Computed values

KCo2Te2 (space group Cmmm); r2SCAN meta-GGA; theoretical minimum direct band gap 0.58 eV
As2Te3(001)/ZrGeO4(103) stack; r²SCAN+rVV10 with HSE06 band edges; valence band step from ZrGeO4 to As2Te3 3.24 eV; conduction band step from ZrGeO4 to As2Te3 -1.92 eV